Simulation summary

## monoclinic CaFeZrNbO7 (#15)
r2SCAN+U results
total spin moment per formula unit: 0.00 μB

## Rb2VF5 (Immm)
HSE06 hybrid DFT results
remark: another spin order may be lower
total spin moment per formula unit: 2.0 μB

## tetragonal MoPO5 (#85)
r2SCAN meta-GGA results
total spin moment per formula unit: 1.00 μB

## CsSrI3 (Pnma)
r2SCAN+rVV10 results
total spin moment per formula unit: 0.00 μB

## tetragonal Mn4Pd3Fe (#123)
GGA-PBEsol results
remark: another spin order may be lower
total spin moment per formula unit: 15.93 μB

## hexagonal KTi3Mo10S26 (#174)
r2SCAN meta-GGA results
remark: the magnetic order is undecided
total spin moment per formula unit: 1.00 μB

## tetragonal Ta2Ni2Ga (#127)
GGA-PBE results
total spin moment per formula unit: 0.00 μB

## tetragonal CsRbMnHgF6 (#129)
PBE+U results
remark: another spin order may be lower
total spin moment per formula unit: 5.0 μB

## cubic SrBaRu2O6 (#225)
PBEsol+U results
remark: doubtful; another spin order may be lower
total spin moment per formula unit: 3.49 μB

## rhombohedral LaAgFe2O6 (#155)
r2SCAN meta-GGA results
total spin moment per formula unit: 7.9 μB

## YCrO4 (I41/amd)
revTPSS results
total spin moment per formula unit: 1.00 μB

## CrPO4 (Cmmm)
r2SCAN+U results
total spin moment per formula unit: 0.00 μB

## hexagonal Pt2B (#194)
RPBE results
total spin moment per formula unit: 0.00 μB

## trigonal SrMnWO6 (#149)
DD-RSH-CAM results
total spin moment per formula unit: 3.00 μB

## K6HfTi2O9 (Amm2)
r2SCAN meta-GGA results
total spin moment per formula unit: 0.00 μB

## tetragonal MgIrIn5 (#123)
r2SCAN meta-GGA results
total spin moment per formula unit: 0.00 μB

## monoclinic Sr2ZnTeO6 (#12)
r2SCAN meta-GGA results
total spin moment per formula unit: 0.00 μB

## FeIn2GaAlO6N (P63mc)
r2SCAN+U results
total spin moment per formula unit: 0.00 μB

## orthorhombic K2PtS2 (#71)
r2SCAN+rVV10 results
total spin moment per formula unit: 0.00 μB

## monoclinic SrLaFeSnO6 (#7)
HSE06 hybrid DFT results
total spin moment per formula unit: 0.00 μB

## tetragonal NaCu5Se3 (#129)
HSE06 hybrid DFT results
total spin moment per formula unit: 0.00 μB

## rhombohedral GaAsO3 (#148)
r2SCAN meta-GGA results
total spin moment per formula unit: 0.00 μB

## NaNiFeO3 (P21/m)
r2SCAN+U results
remark: the magnetic order is undecided
total spin moment per formula unit: 0.00 μB

## rhombohedral Li2BiSbSeS3 (#160)
r2SCAN+rVV10 results
total spin moment per formula unit: 0.00 μB

## monoclinic K3Fe5O10 (#8)
r2SCAN+U results
remark: the magnetic order is undecided
total spin moment per formula unit: 3.00 μB

## CdCl2-type NiCl2
optB86b-vdW results
remark: in its own antiferromagnetic order
total spin moment per formula unit: 0.00 μB

## Ba2RuNbO6 (Pm-3m)
r2SCAN meta-GGA results
total spin moment per formula unit: 1.0 μB

## CsCdRuCl6 (C2)
r2SCAN+rVV10 results
total spin moment per formula unit: 1.00 μB

## Co2Ga5Ge (Pnnm)
r2SCAN meta-GGA results
total spin moment per formula unit: 0.00 μB

## trigonal CoNi3Cu2 (#164)
HSE06 hybrid DFT results
total spin moment per formula unit: 4.97 μB

## tetragonal Mn5CoGa2 (#115)
r2SCAN meta-GGA results
total spin moment per formula unit: 1.61 μB

## tetragonal NiGa2Se4 (#111)
WC results
remark: another spin order may be lower
total spin moment per formula unit: 1.77 μB